Compound, Space group, Method, Remark, Result
rhombohedral MgPb4S3Se2, R3m, DFT (PBEsol), -, "volume of the conventional unit cell (hexagonal axes, Z = 3) 960.5 Å³"
GaNbO4, Pmc21, DFT (PBE), -, volume of the conventional unit cell (12 atoms) 152.4 Å³
monoclinic barium dimolybdate, P21/c, r2SCAN meta-GGA, -, volume of the conventional unit cell 608.0 Å³; number of formula units Z 4
SiGe3, P-4m2, DFT (PBEsol), -, volume of the conventional unit cell 88.02 Å³; number of formula units Z 1
NaCsClI, P4/mmm, LDA+U, -, volume of the conventional unit cell 160.8 Å³; number of formula units Z 1
Mg3Hg2SSe4, R3m, DFT (PBEsol), -, volume of the conventional unit cell (hexagonal axes) 794.7 Å³; number of formula units Z 3
cubic AlIrMgZr, F-43m, PBE0, -, volume of the conventional unit cell 262.6 Å³; number of formula units Z 4
tetragonal Ba8Bi4CaN4Sr3, I4/mmm, SevenNet-0 (machine-learned potential), -, volume of the conventional unit cell 1327 Å³; number of formula units Z 2
orthorhombic FO3STl, Pnma, r2SCAN meta-GGA, -, volume of the conventional unit cell (24 atoms) 389.0 Å³; volume per atom 16.21 Å³
NaScGeO4, I-4, SCAN+rVV10, -, volume of the conventional unit cell 220.0 Å³; number of atoms in the cell 14
TiAl3-type Ga3Ta, -, DFT (PBE), -, volume of the conventional unit cell 128.4 Å³; number of formula units Z 2; volume per atom 16.05 Å³
tetragonal Ga2LaPt2, I4/mmm, r2SCAN meta-GGA, -, volume of the conventional unit cell (Z = 2) 195.6 Å³; volume per atom 19.56 Å³
weberite strontium pyroantimonate, -, r2SCAN meta-GGA, -, volume of the conventional unit cell (44 atoms) 600.2 Å³
trigonal CaTe6Zn5, P-31m, HSE12, -, volume of the conventional unit cell 302.7 Å³; number of atoms in the cell 12
monoclinic calcium metaniobate, C2/m, DFT (PBEsol), -, volume of the conventional unit cell 245.5 Å³; number of formula units Z 2; volume per atom 13.64 Å³
Heusler Co2MnSi, Fm-3m, DFT (PBE), -, volume of the conventional unit cell (16 atoms) 179.5 Å³
rutile-type zirconia, -, DFT (PBE), -, volume of the conventional unit cell (Z = 2) 78.30 Å³
tetragonal Ca5Mn5O13, P4/m, PET-OMat-S (machine-learned potential), not the ground state, volume of the conventional unit cell 274.1 Å³; number of atoms in the cell 23; volume per atom 11.92 Å³
orthorhombic Ag3Cu5, Amm2, DFT (PBEsol), -, volume of the conventional unit cell 215.0 Å³; number of atoms in the cell 16; volume per atom 13.44 Å³
Li2Ti3Pd2AgInAl2, Imm2, B3LYP, -, volume of the conventional unit cell 362.3 Å³; number of atoms in the cell 22
triclinic AlCl6Mn, P1, r2SCAN+rVV10, -, volume of the conventional unit cell 180.7 Å³; number of atoms in the cell 8; volume per atom 22.59 Å³
phenakite-type FLiBe, -, PBE0, -, volume of the conventional unit cell (hexagonal axes) 1370 Å³; number of atoms in the cell 126
Ca3SiGe5, R3, PET-MAD-S 1.6 (machine-learned potential), -, "volume of the conventional unit cell (hexagonal axes, 27 atoms) 612.0 Å³"
AuBiNF, P3m1, PBE+D3(BJ), -, volume of the conventional unit cell 74.80 Å³; number of atoms in the cell 4